- ZrAl3-type Pd3Tl (I4/mmm): r2SCAN volume of the conventional unit cell (Z = 4) 264.5 Å³
- InPbI3 (Cmcm, #63): r2SCAN volume of the conventional unit cell 836.9 Å³, number of atoms in the cell 20
- ordered Ba0.5Ca0.5TiO3 (Amm2, #38): PBEsol volume of the conventional unit cell 241.4 Å³, number of atoms in the cell 20
- GaS (gallium(II) sulfide) (R-3m, #166): r2SCAN+D3(BJ) volume of the conventional unit cell (hexagonal axes) 259.0 Å³, number of atoms in the cell 12, volume per atom 21.58 Å³
- Cs2NiPdF6 (P-3m1, #164): r2SCAN+U volume of the conventional unit cell 336.8 Å³, number of formula units Z 2, volume per atom 16.84 Å³
- CoF3 (cobalt trifluoride) (C2, #5): r2SCAN volume of the conventional unit cell 538.8 Å³, number of formula units Z 10, volume per atom 13.47 Å³
- suredaite (PbSnS3): r2SCAN volume of the conventional unit cell 487.6 Å³, number of formula units Z 4
- Zr3CN2 (Immm, #71): PBE volume of the conventional unit cell 149.8 Å³, number of atoms in the cell 12